crystal & space group & system & functional & calculated electronic band gap [eV] \\
\hline
Pb4Zn2S3Se3 & C2/m & on the lattice of Pb4Sn2S3Se3 & HSE06 hybrid DFT & 1.2 \\
orthorhombic Au$_4$Cu$_4$Pd$_3$ & Immm & - & r2SCAN meta-GGA & 0.0 \\
orthorhombic RhYO$_3$ & Pnma & - & r2SCAN+rVV10 & 1.2 \\
triclinic C$_{12}$H$_{26}$Cl$_2$N$_2$O$_4$Pd & P$\bar{1}$ & - & r2SCAN+rVV10 & 2.5 \\